With r2SCAN, we obtain for Pb2(CN2)Cl2 in C2/m a m_e* (DOS) of 0.86 mₑ, an electron effective density of states (Nc) at 300 K of 2e+19 cm⁻³, an energy of the next conduction band above the lowest one of 0.84 eV, an effective mass (holes) of 0.70 mₑ, a hole DOS effective mass of 0.94 mₑ and a N_v at 300 K of 2.3e+19 cm⁻³.

With r2SCAN, we obtain for LaCu2CmO4 in P-3m1 a m_e* (DOS) of 2.4 mₑ, an electron effective density of states (Nc) at 300 K of 9.5e+19 cm⁻³, a CB1–CB2 separation within the CBM spin channel of 0.00 eV, an effective mass (holes) of 17 mₑ, a hole DOS effective mass of 11 mₑ and a N_v at 300 K of 9.6e+20 cm⁻³.

With r2SCAN, we obtain for YInO3 in P63/mmc a m_e* (DOS) of 0.36 mₑ, an electron effective density of states (Nc) at 300 K of 5.4e+18 cm⁻³, an energy of the next conduction band above the lowest one of 0.90 eV, an effective mass (holes) of 2.6 mₑ, a hole DOS effective mass of 9.7 mₑ and a N_v at 300 K of 7.6e+20 cm⁻³.

With r2SCAN+rVV10, we obtain for Rb3KTe2 in P-4m2 a m_e* (DOS) of 0.31 mₑ, an electron effective density of states (Nc) at 300 K of 4.4e+18 cm⁻³, an energy of the next conduction band above the lowest one of 0.73 eV, an effective mass (holes) of 11 mₑ, a hole DOS effective mass of 8.2 mₑ and a N_v at 300 K of 5.9e+20 cm⁻³.

Calculations on BaSr2F8 in Cm with r2SCAN yield a m_e* (DOS) of 13 mₑ, an electron effective density of states (Nc) at 300 K of 1.2e+21 cm⁻³, a CB1–CB2 separation within the CBM spin channel of 0.22 eV, an effective mass (holes) of 17 mₑ, a hole DOS effective mass of 12 mₑ and a N_v at 300 K of 1e+21 cm⁻³.

Calculations on KRuH2Cl8 in P-1 with r2SCAN+rVV10 yield a m_e* (DOS) of 14 mₑ, an electron effective density of states (Nc) at 300 K of 1.3e+21 cm⁻³, a CB1–CB2 separation within the CBM spin channel of 0.01 eV, an effective mass (holes) of 7.4 mₑ, a hole DOS effective mass of 10 mₑ and a N_v at 300 K of 8.4e+20 cm⁻³.

As measured, Bi2Se3 (R-3m) has a hole mass of 0.12 m_e. Calculations on Bi2Se3 in P21/m with r2SCAN+rVV10 yield a m_e* (DOS) of 0.21 mₑ, an electron effective density of states (Nc) at 300 K of 2.4e+18 cm⁻³, an energy of the next conduction band above the lowest one of 0.57 eV, an effective mass (holes) of 0.99 mₑ, a hole DOS effective mass of 2.2 mₑ and a N_v at 300 K of 8.3e+19 cm⁻³.

With r2SCAN, we obtain for Na2Cu2Si4O11·2H2O in P-1 a m_e* (DOS) of 21 mₑ, an electron effective density of states (Nc) at 300 K of 2.5e+21 cm⁻³, a CB1–CB2 separation within the CBM spin channel of 0.11 eV, an effective mass (holes) of 17 mₑ, a hole DOS effective mass of 16 mₑ and a N_v at 300 K of 1.5e+21 cm⁻³.

Calculations on Tl2MnBr3Cl in Immm with r2SCAN+U+rVV10 yield a m_e* (DOS) of 1.4 mₑ, an electron effective density of states (Nc) at 300 K of 4.3e+19 cm⁻³, a CB1–CB2 separation within the CBM spin channel of 0.18 eV, an effective mass (holes) of 3.1 mₑ, a hole DOS effective mass of 5.2 mₑ and a N_v at 300 K of 3e+20 cm⁻³.

Calculations on LiNiPaS3 in P2_1/m with r2SCAN yield a m_e* (DOS) of 16 mₑ, an electron effective density of states (Nc) at 300 K of 1.6e+21 cm⁻³, an energy of the next conduction band above the lowest one of 0.00 eV, an effective mass (holes) of 1.8 mₑ, a hole DOS effective mass of 2.1 mₑ and a N_v at 300 K of 7.4e+19 cm⁻³.

With r2SCAN, we obtain for Ba3Lu2O5F2 in I4/mmm a m_e* (DOS) of 0.55 mₑ, an electron effective density of states (Nc) at 300 K of 1e+19 cm⁻³, an energy of the next conduction band above the lowest one of 0.15 eV, an effective mass (holes) of 1.7 mₑ, a hole DOS effective mass of 5.3 mₑ and a N_v at 300 K of 3.1e+20 cm⁻³.

With r2SCAN+rVV10, we obtain for Hf3ZrS8 in R-3m a m_e* (DOS) of 1.2 mₑ, an electron effective density of states (Nc) at 300 K of 3.3e+19 cm⁻³, an energy of the next conduction band above the lowest one of 0.00 eV, an effective mass (holes) of 0.87 mₑ, a hole DOS effective mass of 3.0 mₑ and a N_v at 300 K of 1.3e+20 cm⁻³.

Calculations on Tl2RaS2 in R-3m with r2SCAN+rVV10 yield a m_e* (DOS) of 1.6 mₑ, an electron effective density of states (Nc) at 300 K of 5e+19 cm⁻³, an energy of the next conduction band above the lowest one of 0.57 eV, an effective mass (holes) of 0.45 mₑ, a hole DOS effective mass of 0.44 mₑ and a N_v at 300 K of 7.2e+18 cm⁻³.

With r2SCAN+U, we obtain for SrLa3Ti4O12 in P1 a m_e* (DOS) of 2.3 mₑ, an electron effective density of states (Nc) at 300 K of 8.6e+19 cm⁻³, a CB1–CB2 separation within the CBM spin channel of 0.05 eV, an effective mass (holes) of 6.5 mₑ, a hole DOS effective mass of 11 mₑ and a N_v at 300 K of 8.7e+20 cm⁻³.

With r2SCAN+rVV10, we obtain for K6PdAs2 in R-3m a m_e* (DOS) of 0.26 mₑ, an electron effective density of states (Nc) at 300 K of 3.3e+18 cm⁻³, an energy of the next conduction band above the lowest one of 2.24 eV, an effective mass (holes) of 2.9 mₑ, a hole DOS effective mass of 7.7 mₑ and a N_v at 300 K of 5.3e+20 cm⁻³.

With r2SCAN, we obtain for AcMgAgP2 in P3m1 a m_e* (DOS) of 1.6 mₑ, an electron effective density of states (Nc) at 300 K of 5.2e+19 cm⁻³, an energy of the next conduction band above the lowest one of 1.34 eV, an effective mass (holes) of 0.48 mₑ, a hole DOS effective mass of 0.93 mₑ and a N_v at 300 K of 2.2e+19 cm⁻³.